Calculated properties

[DFT (r2SCAN)] BeHg3Te4 (space group P-4m2, no. 115): unit cell volume = 255.4 Å³, number of formula units Z = 1
[DFT (r2SCAN)] CaFe4Ga8 (space group I4/mmm): cell volume (26 atoms) = 390.0 Å³
[DFT (r2SCAN)] Sr2LaFe2O7 (space group I4/mmm): unit cell volume (Z = 2) = 302.9 Å³, volume per atom = 12.62 Å³
[DFT-PBEsol] InGaAl4Sb4P2 (space group Cm, no. 8): unit cell volume = 643.6 Å³, number of formula units Z = 2
[DFT (r2SCAN)] Hf4CdC2As (space group P-6m2, no. 187): conventional cell volume (Z = 1) = 133.3 Å³
[DFT (r2SCAN)] Ag8Ga (space group I4/mmm, no. 139): cell volume (18 atoms) = 308.3 Å³
[r²SCAN+U] MgCoO(AsO4) (space group C2/c, no. 15): cell volume = 372.2 Å³, number of atoms in the cell = 32
[r²SCAN+D3(BJ)] ScSCl (space group P-6m2, no. 187): conventional cell volume (Z = 1) = 79.12 Å³, volume per atom = 26.37 Å³
[MACE-MPA-0 (machine-learned potential)] Pb2ZrTiO6 (space group Amm2, no. 38): volume of the conventional unit cell = 297.6 Å³, number of atoms in the cell = 20, volume per atom = 14.88 Å³
[Tersoff (force field)] SiGe (space group Imm2, no. 44): cell volume (12 atoms) = 255.3 Å³, volume per atom = 21.28 Å³
[DFT (r2SCAN)] HfSiO4 (space group P4/mmm, no. 123): conventional cell volume (6 atoms) = 55.97 Å³
[DFT (r2SCAN)] Mg3Pt2 (space group C2/m): conventional cell volume (Z = 4) = 324.0 Å³
[DFT (r2SCAN)] Zr4MgSn (space group I422): cell volume = 272.4 Å³, number of formula units Z = 2
[DFT (r2SCAN)] Eu2Tl3In (space group P3m1, no. 156): unit cell volume (6 atoms) = 177.3 Å³, volume per atom = 29.55 Å³
[DFT-PBEsol] MgZrCoIn (space group P4222, no. 93): unit-cell volume (Z = 4) = 280.9 Å³, volume per atom = 17.56 Å³
[hybrid DFT (HSE06)] ScHfAg4 (space group P4/mmm, no. 123): cell volume V (6 atoms) = 112.1 Å³
[hybrid DFT (HSE06)] MgCd4O5 (space group I-4, no. 82): volume of the unit cell = 305.6 Å³, number of formula units Z = 2, volume per atom = 15.28 Å³
[r²SCAN+U] SrCa7Mn6Fe2O24 (space group Amm2, no. 38): unit cell volume (80 atoms) = 843.2 Å³, volume per atom = 10.54 Å³
[DFT (r2SCAN)] Zr5Al3C2 (space group Pmma, no. 51): cell volume (40 atoms) = 692.0 Å³
[PBE+U] MnFeF5 (space group C2/c, no. 15): volume of the conventional unit cell (Z = 4) = 384.2 Å³
[BEEF-vdW] CuAl2 (space group Cmcm, no. 63): unit-cell volume = 177.4 Å³, number of atoms in the cell = 12
[DFT-PBEsol] Sn4CdSeTe4 (space group R3m, no. 160): volume of the unit cell (hexagonal axes) = 876.2 Å³, number of formula units Z = 3
[DFT (r2SCAN)] AgGeAsS (space group R3m): cell volume V (hexagonal axes, 12 atoms) = 277.6 Å³
[MACE-MPA-0 (machine-learned potential)] Co2PdFe4 (space group I4mm): cell volume (14 atoms) = 172.9 Å³, volume per atom = 12.35 Å³